First-principles data

When lithium silver gallium selenide (LiAgGa2Se4) (I-4, #82) is calculated with r2SCAN, the hole eff. mass (directional harmonic avg.) is 0.481 m0. We ran PBEsol on francium gold sulfide (FrAu3S2) (P-3m1, #164) and found that its hole eff. mass (directional harmonic avg.) is 0.465 m0, its VRH shear modulus G is 5.20 GPa, its E_VRH is 13.53 GPa, its c11 is 23.99 GPa and its c12 is 10.92 GPa. When In2GaAlO6 (P-6m2) is calculated with PBEsol (remark: doubtful), the hole eff. mass (directional harmonic avg.) is 1.802 m0. We ran r2SCAN+D3(BJ) on Sn2ZrS4Se2 (C2/m, #12) (remark: doubtful) and found that its hole eff. mass (directional harmonic avg.) is 0.373 m0. We ran vdW-DF3-opt2 on cesium silver telluride (CsAgTe) (P-6m2, #187) and found that its hole eff. mass (directional harmonic avg.) is 0.243 m0, its VRH shear modulus G is 14.44 GPa, its E_VRH is 36.56 GPa, its c11 is 61.11 GPa and its c12 is 28.94 GPa. When KNa3C4N4 (Fmm2, #42) is calculated with vdW-DF3-opt1, the hole eff. mass (directional harmonic avg.) is 3.923 m0. When C2H6Se6 (P21/c, #14) is calculated with MS1 (remark: doubtful), the hole eff. mass (directional harmonic avg.) is 2.158 m0. We ran HSE12 on Ca2CrO3Br (P4/nmm, #129) (remark: not the ground state) and found that its hole eff. mass (directional harmonic avg.) is 1.313 m0 and its highest spin moment of any atom is 2.514 μ_B. We ran rMGGAC on intermetallic HfAuAl (F-43m, #216) and found that its hole eff. mass (directional harmonic avg.) is 0.908 m0. When sodium lanthanum chloride (Na3LaCl6) (R3, #146) is calculated with PBEsol (remark: doubtful), the hole eff. mass (directional harmonic avg.) is 4.706 m0. When Ba2CaSiO5 (P-42m, #111) is calculated with r2SCAN+D4 (remark: doubtful), the hole eff. mass (directional harmonic avg.) is 1.002 m0.